DFT results

Cu2ZnO4 in I41/amd, at 600 K | DFT-r2SCAN | frequency below which phonons contribute 50% of κL in 100 nm grains 105 1/cm | frequency below which phonons contribute 90% of κL in 100 nm grains 254 1/cm
Ca3Al3N5 in P-1, at 300 K | DFT-r2SCAN | frequency below which phonons contribute 50% of κL in 100 nm grains 99 1/cm | frequency below which phonons contribute 90% of κL in 100 nm grains 395 1/cm
As2K2LiTi in Ibam, #72, at 300 K | r²SCAN+rVV10 | frequency below which phonons contribute 50% of κL in 100 nm grains 63 1/cm | frequency below which phonons contribute 90% of κL in 100 nm grains 133 1/cm
BaLa2MnSe5 in I4/mcm, #140, at 300 K | r²SCAN+rVV10 | frequency below which phonons contribute 50% of κL in 100 nm grains 41 1/cm | frequency below which phonons contribute 90% of κL in 100 nm grains 126 1/cm
GaOF in P41212, at 600 K | DFT-r2SCAN | frequency below which phonons contribute 50% of κL in 100 nm grains 91 1/cm | frequency below which phonons contribute 90% of κL in 100 nm grains 258 1/cm
Cr5KS8 in C2/m, #12, at 600 K | DFT-r2SCAN | frequency below which phonons contribute 50% of κL in 100 nm grains 121 1/cm | frequency below which phonons contribute 90% of κL in 100 nm grains 222 1/cm
ordered Ba0.25Sr0.75O in Cmmm, #65, at 300 K | DFT-r2SCAN | frequency below which phonons contribute 50% of κL in 100 nm grains 75 1/cm | frequency below which phonons contribute 90% of κL in 100 nm grains 251 1/cm
copper cobalt tin sulfide (Cu2CoSnS4) in I-42m, #121, at 300 K | DFT-r2SCAN | frequency below which phonons contribute 50% of κL in 100 nm grains 55 1/cm | frequency below which phonons contribute 90% of κL in 100 nm grains 102 1/cm